[r²SCAN+U+rVV10] Fe₂TeO₆ (iron tellurate) in #4: unit cell volume (18 atoms) = 192.1 Å³, volume per atom = 10.67 Å³